Q: What does r2SCAN+U give for Ga2CrSbO8 [Cmmm] (temperature: 600 K)?
A: The frequency below which heat is carried (50%) is 101 cm-1 and the frequency below which heat is carried (90%) is 264 cm-1.

Q: What does r2SCAN give for hexagonal Y2O2S (temperature: 300 K)?
A: The frequency below which heat is carried (50%) is 78 cm-1 and the frequency below which heat is carried (90%) is 186 cm-1.

Q: What does r2SCAN give for CaCuP2O7 [P2_1/c] (temperature: 300 K)?
A: The frequency below which heat is carried (50%) is 64 cm-1 and the frequency below which heat is carried (90%) is 174 cm-1.

Task: estimate the r2SCAN result for half-Heusler HfCoSb (temperature: 300 K).
Answer: frequency below which heat is carried (50%) 84 cm-1 and frequency below which heat is carried (90%) 165 cm-1